DFT results

Ir3Co [#139] was studied in r²SCAN, where its volume of the unit cell (Z = 2) equals 108.5 Å³ and its volume per atom equals 13.56 Å³.

Pb2VTiS8 [#164] was studied in rVV10, where its volume of the unit cell equals 264.1 Å³ and its number of formula units Z equals 1.

Al4AsSbBi2 [#10] was studied in r²SCAN, where its volume of the unit cell (8 atoms) equals 187.4 Å³.

HgCd3SSe3 [#6] was studied in PET-MAD-S 1.6 (machine-learned potential), where its volume of the unit cell equals 225.4 Å³ and its number of formula units Z equals 1.